DFT results

Task: estimate the DFT (LDA) result for Mn2IrRh2PtAl2 in P-4m2 (remark: another spin order may be lower).
Answer: magnetic moment 8.80 μB/formula unit

Q: What does PBE+U give for TlMnOF$_{3}$ in P2$_{1}$, #4?
A: The magnetic moment per formula unit is 0.00 μB.

Task: estimate the PBEsol+U result for MgLu$_{2}$RhO$_{6}$ (magnesium lutetium rhodium oxide) in R$\bar{3}$, #148 (remark: another spin order may be lower).
Answer: magnetic moment 0.84 μB per formula unit

Task: estimate the r²SCAN+rVV10 result for CuGaP (copper gallium phosphide) in P6$_{3}$/mmc, #194.
Answer: magnetic moment per formula unit 0.00 μB

Task: estimate the DFT-r2SCAN result for intermetallic Co$_{4}$AgSn$_{5}$ in P4/mmm, #123 (remark: another spin order may be lower).
Answer: magnetic moment per formula unit 3.52 μB

Task: estimate the r²SCAN+U+rVV10 result for serpentine Co$_{3}$Si$_{2}$O$_{9}$H$_{4}$ in P31m, #157 (remark: the magnetic order is undecided).
Answer: magnetic moment 9.0 μB per formula unit

Q: What does r²SCAN+U give for Cu$_{2}$TiO$_{3}$ (copper titanium oxide) in Pccm, #49?
A: The total magnetic moment is 0.00 μB per formula unit.

Task: estimate the AM05 result for Ni$_{4}$PdMnCo$_{6}$Fe$_{4}$ in Fmmm, #69 (remark: another spin order may be lower).
Answer: net magnetic moment 25.86 μB per formula unit

Q: What does DFT-r2SCAN give for intermetallic FeNi$_{2}$Pt in P4/mmm, #123?
A: The net magnetic moment is 5.3 μB/formula unit.

Q: What does r²SCAN+rVV10 give for Cs$_{2}$MgCl$_{4}$ (cesium magnesium chloride) in Pnma, #62?
A: The net magnetic moment per formula unit is 0.00 μB.

Q: What does DFT-PBE give for W$_{2}$Re$_{5}$B$_{4}$ (tungsten rhenium boride) in R$\bar{3}$m, #166?
A: The net moment is 0.00 μB per formula unit.

Task: estimate the DFT (LDA) result for intermetallic CoPd$_{2}$Ni in R3m, #160 (remark: another spin order may be lower).
Answer: magnetic moment 3.13 μB per formula unit

Task: estimate the DFT-PBEsol result for FeCo2MnNi4 in P-4m2 (remark: another spin order may be lower).
Answer: total spin moment 10.69 μB per formula unit

Task: estimate the DFT-r2SCAN result for Pt$_{4}$Si (platinum silicide) in P2$_{1}$/m, #11.
Answer: net moment 0.00 μB/formula unit

Task: estimate the DFT-r2SCAN result for intermetallic Ni$_{8}$RhGa in Cmmm, #65.
Answer: magnetic moment 5.79 μB/formula unit

Q: What does DFT-r2SCAN give for ScIr$_{32}$In$_{15}$B$_{32}$ (scandium iridium indium boride) in C2/m, #12?
A: The net moment is 0.00 μB/formula unit.

Task: estimate the r²SCAN+rVV10 result for CdSnAs (cadmium tin arsenide) in P6$_{3}$mc, #186.
Answer: net moment per formula unit 0.00 μB

Q: What does r²SCAN+D4 give for Pt$_{2}$TeIBr in Imm2, #44?
A: The magnetic moment per formula unit is 0.00 μB.

Task: estimate the DFT-r2SCAN result for CaPt4Si4 in I422.
Answer: net magnetic moment per formula unit 0.00 μB

Q: What does DFT-r2SCAN give for intermetallic ThIrGa in P$\bar{6}$2m, #189?
A: The total spin moment is 0.00 μB per formula unit.

Task: estimate the LDA+U result for MnPtCl$_{6}$ (manganese platinum chloride) in R$\bar{3}$, #148.
Answer: net magnetic moment 0.00 μB/formula unit

Q: What does r²SCAN+rVV10 give for Li2CdGeSe4 in I-42m?
A: The magnetic moment is 0.00 μB/formula unit.

Task: estimate the WC result for Fe3Ge in Fm-3m.
Answer: net moment 5.25 μB per formula unit

Q: What does DFT-r2SCAN give for Sn$_{2}$IF$_{3}$ in C222$_{1}$, #20?
A: The total spin moment is 0.00 μB/formula unit.